Simulation summary

According to SCAN, ZrCl4 (P2/c) has a cell volume of 285.4 Å³ and a number of atoms in the cell of 10.
According to r2SCAN, PtCuAl (Imm2) has a cell volume (Z = 2) of 80.91 Å³.
According to PET-MAD-S 1.6 (machine-learned potential), Cs4Au2PAs (Amm2) has a cell volume of 578.6 Å³ and a number of atoms in the cell of 16.
According to SevenNet-0 (machine-learned potential), In3Al2BAs6 (Cm) has a cell volume (Z = 2) of 586.3 Å³.
At the AM05 level, Mo (P63/mmc) shows a cell volume (2 atoms) of 31.19 Å³ and a volume per atom of 15.59 Å³.
At the r2SCAN level, V2W (P-3m1) shows a cell volume of 42.45 Å³ and a number of atoms in the cell of 3.
According to r2SCAN, NiRhSn2 (Pnnm) has a cell volume (8 atoms) of 145.5 Å³ and a volume per atom of 18.19 Å³.
According to r²SCAN+D4, XeF2 (I4/mmm) has a cell volume of 125.9 Å³ and a number of atoms in the cell of 6.
At the LDA level, La5AlO9 (P3m1) shows a cell volume (15 atoms) of 218.4 Å³.
According to r²SCAN+rVV10, Ta5W2 (R-3m) has a cell volume (hexagonal axes, 21 atoms) of 360.8 Å³.
According to r2SCAN, Cd4Co (I4/m) has a cell volume (Z = 2) of 187.6 Å³.
According to PBEsol, Si3Se4 (C2/m) has a cell volume (14 atoms) of 286.5 Å³ and a volume per atom of 20.46 Å³.
At the r²SCAN+U level, Ti2RuO6 (P21/c) shows a cell volume of 189.2 Å³, a number of atoms in the cell of 18 and a volume per atom of 10.51 Å³.
At the PBEsol level, Pb2AuI7 (P-1) shows a cell volume of 378.8 Å³, a number of formula units Z of 1 and a volume per atom of 37.88 Å³.
According to r²SCAN+U, K2Li3Mn4O10 (P1) has a cell volume of 227.0 Å³ and a number of atoms in the cell of 19.
At the r2SCAN level, BaMg2Sn (P4/nmm) shows a cell volume of 2458 Å³, a number of atoms in the cell of 80 and a volume per atom of 30.72 Å³.
At the r2SCAN level, ordered ZnW0.5Mo0.5N2 (P-6m2) shows a cell volume of 78.38 Å³ and a number of atoms in the cell of 8.
According to r2SCAN, Mn2FeSi (P4/nmm) has a cell volume of 95.28 Å³ and a number of formula units Z of 2.
According to PBEsol, Mn5Fe (Amm2) has a cell volume (Z = 2) of 122.7 Å³.
At the PBEsol level, Ca2Pd6Ga (C2/m) shows a cell volume of 317.4 Å³ and a number of atoms in the cell of 18.
At the r2SCAN level, Mg(ClO4)2 (P21/c) shows a cell volume (22 atoms) of 296.6 Å³.
According to r2SCAN, TaRuAu (I4mm) has a cell volume of 97.96 Å³ and a number of atoms in the cell of 6.
At the PBEsol level, TaVS5 (I4mm) shows a cell volume (14 atoms) of 434.5 Å³.
At the PBEsol level, IrPtCoAl3 (P4mm) shows a cell volume (Z = 1) of 78.22 Å³ and a volume per atom of 13.04 Å³.